{"formula": "TiGeO3", "sg": "R3m", "xc": "r²SCAN+rVV10", "unit cell volume (hexagonal axes, Z = 3) [Å³]": 181.1, "volume per atom [Å³]": 12.07}
{"formula": "HgAsP", "sg": "C2221", "xc": "r²SCAN+rVV10", "unit cell volume (Z = 8) [Å³]": 569.3, "volume per atom [Å³]": 23.72}
{"formula": "MgZn3S4", "sg": "P-4m2", "xc": "PBEsol", "unit cell volume [Å³]": 160.1, "number of formula units Z": 1}
{"formula": "KHgSb", "sg": "P-6m2", "xc": "revPBE+D3(BJ)", "unit cell volume (3 atoms) [Å³]": 102.9}
{"formula": "Mn5Al2SiB2", "sg": "P4/mbm", "xc": "r2SCAN", "unit cell volume [Å³]": 213.8, "number of formula units Z": 2}
{"formula": "LiVTe2", "sg": "P-3m1", "xc": "r2SCAN", "unit cell volume [Å³]": 93.56, "number of atoms in the cell": 4, "volume per atom [Å³]": 23.39}
{"formula": "ZrAuIn", "sg": "F-43m", "xc": "PBEsol", "unit cell volume [Å³]": 264.4, "number of formula units Z": 4}
{"formula": "La47RuAl16", "sg": "I4/mmm", "xc": "PBEsol", "unit cell volume (Z = 2) [Å³]": 3693}
{"formula": "Li2InGaTe4", "sg": "I-42m", "xc": "PBEsol", "unit cell volume (16 atoms) [Å³]": 487.5}
{"formula": "AgSn", "sg": "P4/mmm", "xc": "PBE", "unit cell volume [Å³]": 44.66, "number of atoms in the cell": 2, "volume per atom [Å³]": 22.33}
{"formula": "Cs2CaGeCl6", "sg": "Fm-3m", "xc": "HSE06", "unit cell volume [Å³]": 1253, "number of formula units Z": 4}
{"formula": "Fe6Ga2C", "sg": "P4/mmm", "xc": "PET-OMat-S (machine-learned potential)", "unit cell volume (9 atoms) [Å³]": 101.3}
{"formula": "Pd2Zn3Al2", "sg": "C2/m", "xc": "PBEsol", "unit cell volume (Z = 2) [Å³]": 195.6}
{"formula": "W2IrAg", "sg": "Pmmm", "xc": "MACE-MPA-0 (machine-learned potential)", "unit cell volume [Å³]": 62.31, "number of formula units Z": 1}
{"formula": "La3Mg3PtAu2", "sg": "P-62m", "xc": "r2SCAN", "unit cell volume (9 atoms) [Å³]": 223.5}
{"formula": "Ta2GaAl", "sg": "C2", "xc": "PBEsol", "unit cell volume [Å³]": 129.3, "number of formula units Z": 2}
{"formula": "ordered NbAs0.25P0.75", "sg": "C2", "xc": "PET-MAD-S 1.6 (machine-learned potential)", "unit cell volume [Å³]": 262.0, "number of atoms in the cell": 16}
{"formula": "SrHfSe3", "sg": "Cmcm", "xc": "r²SCAN+rVV10", "unit cell volume [Å³]": 507.6, "number of atoms in the cell": 20}
{"formula": "HgGeS2", "sg": "P-6m2", "xc": "rev-vdW-DF2", "remark": "doubtful: the cell's symmetry or starting geometry may have kept it from a lower structure", "unit cell volume [Å³]": 219.6, "number of formula units Z": 2}
{"formula": "ScPd6Ge2", "sg": "P-62m", "xc": "PET-OMAD-S (machine-learned potential)", "unit cell volume [Å³]": 135.6, "number of formula units Z": 1}
{"formula": "LiTa(BO3)2", "sg": "R-3", "xc": "r²SCAN+U", "unit cell volume (hexagonal axes, 30 atoms) [Å³]": 295.2}
{"formula": "lithium zinc phosphate", "sg": "I-4", "xc": "PBEsol", "unit cell volume (14 atoms) [Å³]": 165.7}
{"formula": "Cs3Cd2GeCl9", "sg": "P-3m1", "xc": "r²SCAN+rVV10", "unit cell volume (Z = 1) [Å³]": 428.6}
{"formula": "Ti3Pt3GeSi2", "sg": "P-62m", "xc": "PET-OMat-S (machine-learned potential)", "unit cell volume (9 atoms) [Å³]": 139.0, "volume per atom [Å³]": 15.44}